With r2SCAN+rVV10, we obtain for Cs3Nb2Cl9 (P63/mmc) a net magnetic moment of 0.00 μB per formula unit.

With r2SCAN meta-GGA, we obtain for monoclinic NaHg2AlO4 (P2/c) a total magnetic moment per formula unit of 0.00 μB.

Calculations on monoclinic Nd2O2(O2) (C2/m) with r2SCAN+rVV10 (remark: 4f moments left out) yield a total magnetic moment of 0.00 μB per formula unit.

With DFT (PBEsol), we obtain for orthorhombic CaCe3Se4 (Cmmm) (remark: another spin order may be lower) a total spin moment of 2.93 μB/formula unit.